Computed values

r2SCAN predicts that Ag2UV2Se6 (C2/m) has a U local moment of 1.81 μ_B and a V local moment of 2.01 μ_B.
HSE06 gives Ga2ZrBr4Cl2 (C2/m) a calculated lowest direct bandgap of 3.35 eV and a bandgap calculated with spin–orbit coupling (SOC) of 3.06 eV.